Simulation summary

Formula & Symmetry & Case & Theory & Largest principal value of the PBEsol BTE lattice thermal conductivity tensor at 300 K [W/(m·K)] & Directionally averaged isotopically pure lattice thermal conductivity κ$_{lat}$ at 300 K from the Boltzmann transport equation with the PBEsol functional [W/(m·K)] & 4ph share of the total scattering rate of heat-carrying phonons in a PBEsol phonon BTE calculation at 300 K [%] & MFP above which phonons contribute half of κ$_{L}$ at 300 K from the Boltzmann transport equation with PBEsol [nm] & PBEsol lattice thermal conductivity κ$_{a}$ at T = 300 K from the Peierls–Boltzmann equation [W/(m·K)] & Lattice thermal conductivity along the b axis at 300 K from the Boltzmann transport equation with PBEsol [W/(m·K)] \\
\hline
BeHgSe$_{2}$ & I$\bar{4}$2d, No. 122 & temperature: 300 & GGA-PBEsol & 1.93 & 1.87 & 26.5 & 89.7 & 1.93 & 1.93 \\